Calculations on hexagonal AlMn4SiC2 (P-6m2) with DFT (r2SCAN) yield a net magnetic moment μ of 0.00 μ_B/atom.
Calculations on tetragonal FeMn2F8 (I-42m) with hybrid DFT (HSE06) yield a largest sphere-integrated Fe moment magnitude of 4.02 μB and a largest sphere-integrated Mn moment magnitude of 3.78 μB.
Calculations on a neutral Au-on-Cu antisite in Mg3Y3AuCu2 (P31m) (27-atom cell) with r2SCAN+D3(BJ) yield a N(E) within ~0.4 eV of E_F of 0.788 states/eV per atom.
Calculations on orthorhombic Ga2ScY (Amm2) with DFT (r2SCAN) yield a μ_0M of 0.052 T and a spin polarization ratio at the Fermi level of 32 %.
With r2SCAN+D3(BJ), we obtain for GaBr2 (C2/m) a V/N of 32.1 Å3/atom.
With r2SCAN+rVV10, we obtain for a neutral Fe vacancy in TbFeSi (P4/nmm) (remark: 4f moments left out) a net magnetic moment of the vacancy supercell relative to the pristine supercell of 2.5 μB.
Calculations on hexagonal Rh3SrSi2 (P6/mmm) with DFT (r2SCAN) yield a density of states at the Fermi level of 0.30 per eV per atom.
Calculations on hexagonal CsBrF2 (P63/mmc) with hybrid DFT (HSE06) yield an E_f of -1.84 eV atom⁻¹.